{"compound": "TaPd6Pt", "space_group": "I4/mmm", "method": "r2SCAN", "shortest Pd–Pt distance [angstrom]": 2.74, "shortest Ta–Pd distance [angstrom]": 2.74, "nearest-neighbour spacing d(Pd–Pd) [angstrom]": 2.79}
{"compound": "rhombohedral PuNaTe₂", "space_group": "R3̄m, #166", "method": "r²SCAN+rVV10", "shortest Pu–Te distance [angstrom]": 3.15, "shortest Na–Te distance [angstrom]": 3.24}
{"compound": "monoclinic ZrTh₂Ba₃As₆", "space_group": "C2/m, #12", "method": "r²SCAN+rVV10", "shortest Zr–As distance [angstrom]": 2.84, "shortest Th–As distance [angstrom]": 2.98, "shortest Ba–As distance [angstrom]": 3.27}
{"compound": "monoclinic Zr₂HfY₃N₆", "space_group": "C2/m, #12", "method": "r2SCAN", "shortest Hf–N distance [angstrom]": 2.27, "shortest Zr–N distance [angstrom]": 2.30, "shortest Y–N distance [angstrom]": 2.41}
{"compound": "PtSn3S8", "space_group": "R-3m", "method": "r²SCAN+rVV10", "shortest Pt–S distance [angstrom]": 2.40, "shortest Sn–S distance [angstrom]": 2.56}
{"compound": "monoclinic SnFr₂SeS₂", "space_group": "C2/m, #12", "method": "r²SCAN+rVV10", "shortest Sn–S distance [angstrom]": 2.34, "shortest Sn–Se distance [angstrom]": 2.47, "shortest Fr–S distance [angstrom]": 3.46}
{"compound": "SrPd3Ge2", "space_group": "Imma", "method": "r2SCAN", "shortest Pd–Ge distance [angstrom]": 2.52, "shortest Sr–Pd distance [angstrom]": 3.25}
{"compound": "triclinic NaCsSiS₃", "space_group": "P1̄, #2", "method": "r²SCAN+rVV10", "shortest Si–S distance [angstrom]": 2.06, "shortest Na–S distance [angstrom]": 2.80, "shortest Cs–S distance [angstrom]": 3.46}
{"compound": "Ca7Mg", "space_group": "I4/mmm", "method": "r2SCAN", "nearest-neighbour spacing d(Ca–Ca) [angstrom]": 3.71, "shortest Ca–Mg distance [angstrom]": 3.71}
{"compound": "trigonal SnCdCaF₆", "space_group": "P312, #149", "method": "r2SCAN", "shortest Cd–F distance [angstrom]": 2.24, "shortest Ca–F distance [angstrom]": 2.26, "shortest Sn–F distance [angstrom]": 2.41}
{"compound": "MgIrCuSn", "space_group": "F-43m", "method": "r2SCAN", "shortest Ir–Sn distance [angstrom]": 2.74, "shortest Mg–Cu distance [angstrom]": 2.74, "shortest Mg–Ir distance [angstrom]": 2.74}
{"compound": "monoclinic Bi₂Mg₂Ba₂Sb", "space_group": "C2/m, #12", "method": "r²SCAN+rVV10", "shortest Mg–Sb distance [angstrom]": 2.72, "shortest Mg–Bi distance [angstrom]": 2.96, "shortest Ba–Sb distance [angstrom]": 3.41}